Computed values

When monoclinic KMgMnCl₆ in C2/c (T = 300 K) is calculated with r²SCAN+U+rVV10, the median speed (heat carriers along the best direction) is 1.5 km/s and the median lifetime (heat carriers along the best direction) is 2.6 ps.

When trigonal Hf₂N₂Se in P3̄m1 (T = 600 K) is calculated with DFT (r2SCAN), the median speed (heat carriers along the worst direction) is 1.6 km/s and the median lifetime (heat carriers along the worst direction) is 6.7 ps.

We ran r²SCAN+rVV10 on tetragonal LuOBr in P4/nmm (T = 300 K) and found that its median speed (heat carriers along the best direction) is 1.9 km/s and its median lifetime (heat carriers along the best direction) is 4.9 ps.

We ran DFT (r2SCAN) on triclinic AgAlSi₃O₈ in P1̄ (T = 300 K) and found that its median speed (heat carriers) is 1.9 km/s.

When monoclinic BiGaAl₂S₆ in C2/c (T = 300 K) is calculated with r²SCAN+rVV10, the median speed (heat carriers along the best direction) is 1.3 km/s and the median lifetime (heat carriers along the best direction) is 4.5 ps.

When rhombohedral RbGdO₂ in R3̄m (T = 600 K) is calculated with DFT (r2SCAN), the median speed (heat carriers along the worst direction) is 1.7 km/s and the median lifetime (heat carriers along the worst direction) is 5.4 ps.

When trigonal MoCl₃ in P3̄1c (T = 600 K) is calculated with r²SCAN+U+rVV10, the median speed (heat carriers along the worst direction) is 1.2 km/s and the median lifetime (heat carriers along the worst direction) is 5.9 ps.

When orthorhombic Y₄O₄S₃ in Amm2 (T = 300 K) is calculated with DFT (r2SCAN), the median speed (heat carriers along the best direction) is 2.2 km/s and the median lifetime (heat carriers along the best direction) is 5.3 ps.

We ran DFT (r2SCAN) on forsterite (Mg₂SiO₄) (T = 600 K) and found that its median speed (heat carriers along the worst direction) is 3.6 km/s and its median lifetime (heat carriers along the worst direction) is 3.1 ps.

We ran DFT (r2SCAN) on rhombohedral RbLaO₂ in R3̄m (T = 300 K) and found that its median speed (heat carriers along the worst direction) is 1.5 km/s and its median lifetime (heat carriers along the worst direction) is 9.3 ps.

When CsVOF3 in Pbam (at 300 K) is calculated with r²SCAN+U, the median speed (heat carriers) is 1.9 km/s.

When monoclinic In₂Se₂S in C2/m (T = 300 K) is calculated with r²SCAN+rVV10, the median speed (heat carriers along the best direction) is 1.5 km/s and the median lifetime (heat carriers along the best direction) is 13 ps.